DFT results

DFT (PBEsol) gives Co$_{2}$HfIn$_{2}$Ir$_{2}$Zr in No. 115 a Voigt–Reuss–Hill shear modulus of 71.48 GPa, a Hill Young's modulus E$_{H}$ of 190.5 GPa, an elastic stiffness constant C$_{11}$ of 303.9 GPa, an elastic stiffness constant C$_{12}$ of 106.0 GPa, an elastic stiffness constant C$_{13}$ of 160.4 GPa and an elastic stiffness constant C$_{33}$ of 247.4 GPa.